Calculated properties

Calculations on AuGaSe2 (C2/m, #12) with PET-OMat-S (machine-learned potential) yield a conventional cell volume of 199.1 Å³ and a number of atoms in the cell of 8.